compound; space group; case; theory; remark; result; experiment
MgCu2P2O8; P1; -; B3LYP; doubtful; theoretical width of the largest electronic gap close to E_F 3.523 eV; -
Y4N2S2Se; C2/m; -; r²SCAN; -; "theoretical width of the largest electronic gap close to E_F 1.718 eV; theoretical energy gap between occupied and unoccupied states 1.718 eV"; -
Ag2In2S3Te; C2; P substituting for S (site 2 of 2), 1 in 12; HISS; -; "theoretical width of the largest electronic gap close to E_F 1.156 eV; theoretical energy gap between occupied and unoccupied states 1.156 eV; net spin magnetisation per cell 1 μB; largest local spin magnetic moment μ_spin 0.408 μB"; -
stannite Cu2FeSnS4; -; -; HSE; not the ground state; "theoretical width of the largest electronic gap close to E_F 1.212 eV; theoretical energy gap between occupied and unoccupied states 1.212 eV; largest local spin magnetic moment μ_spin 3.477 μB"; band gap = 1.52 eV (powder, flower-like particles, microwave synthesis)
MgAl2O4; I4_1/amd; cadmium replacing magnesium (Cd(Mg)), 1 out of 4; DSH; -; "theoretical width of the largest electronic gap close to E_F 7.885 eV; theoretical energy gap between occupied and unoccupied states 7.885 eV"; -
wurtzite-stannite Cu2CdSiS4; -; niobium replacing cadmium (Nb(Cd)), 1 out of 4; r²SCAN+rVV10; -; "theoretical width of the largest electronic gap close to E_F 0.802 eV; theoretical energy gap between occupied and unoccupied states 0.416 eV"; undoped Cu2CdSiS4 (wurtz-stannite, Pmn21): band gap = 2.45 eV (300 K, indirect)
KCuH2; C2/m; -; DD-r²SCANH; -; "theoretical width of the largest electronic gap close to E_F 3.126 eV; theoretical energy gap between occupied and unoccupied states 3.126 eV"; -
Ga8P7As; Fmm2; neutral P vacancy (site 2 of 3), 32-atom cell; HSE; -; "theoretical width of the largest electronic gap close to E_F 1.154 eV; theoretical energy gap between occupied and unoccupied states 0.000 eV"; -
LaGe2TaO8; I-4; yttrium replacing lanthanum (Y(La)), 1 out of 4; HSE; -; "theoretical width of the largest electronic gap close to E_F 4.890 eV; theoretical energy gap between occupied and unoccupied states 4.890 eV"; -